Pu2Tc3Ru3B4 [P6/mmm, no. 191] | DFT-PBE | ρ_calc 11.67 g/cc | energy above the convex hull of competing phases 62 meV/atom | atomization energy per atom 6.36 eV per atom | DOS at the Fermi level 1.16 per eV per atom
La2IrO6 [P21/c, no. 14] | DFT-r2SCAN | ρ_calc 7.70 g/cc | energy above the convex hull of competing phases 92 meV/atom | atomization energy per atom 5.94 eV per atom | DOS at the Fermi level 0.33 per eV per atom
HfMnFe [Imma] | DFT-r2SCAN | ρ_calc 10.96 g/cc | energy above the convex hull of competing phases 59 meV/atom | atomization energy per atom 4.92 eV per atom | DOS at the Fermi level 0.57 per eV per atom
Hf6SiAs2 [P-62m] | DFT-r2SCAN | ρ_calc 12.16 g/cc | atomization energy per atom 6.23 eV per atom | DOS at the Fermi level 0.30 per eV per atom
CaAl2Se4 [Cccm, no. 66] | DFT-r2SCAN | ρ_calc 3.83 g/cc | atomization energy per atom 4.17 eV per atom
Cr3OsH2 [P-6m2, no. 187] | DFT-PBE | ρ_calc 10.83 g/cc | energy above the convex hull of competing phases 35 meV/atom | atomization energy per atom 4.19 eV per atom | DOS at the Fermi level 0.84 per eV per atom
TlAuS2 [P21/c, no. 14] | DFT-r2SCAN | ρ_calc 7.51 g/cc | energy above the convex hull of competing phases 19 meV/atom | atomization energy per atom 3.10 eV per atom
BaAgP7 [P21, no. 4] | DFT-r2SCAN | ρ_calc 3.32 g/cc | energy above the convex hull of competing phases 51 meV/atom | atomization energy per atom 3.54 eV per atom
KSbSe2 [C2/c, no. 15] | r2SCAN+rVV10 | ρ_calc 4.12 g/cc | energy above the convex hull of competing phases -15 meV/atom | atomization energy per atom 3.09 eV per atom
Ta2PdS6 [C2/m, no. 12] | vdW-DF3-opt2 | ρ_calc 6.36 g/cc | energy above the convex hull of competing phases -22 meV/atom | DOS at the Fermi level 0.14 per eV per atom
Ca2ThAs2Br2 [R-3m, no. 166] | r2SCAN+rVV10 | ρ_calc 5.02 g/cc | energy above the convex hull of competing phases 6 meV/atom | atomization energy per atom 4.73 eV per atom
YSc [P-6m2, no. 187] | DFT-PBE | ρ_calc 3.87 g/cc | energy above the convex hull of competing phases 49 meV/atom | atomization energy per atom 4.10 eV per atom | DOS at the Fermi level 2.03 per eV per atom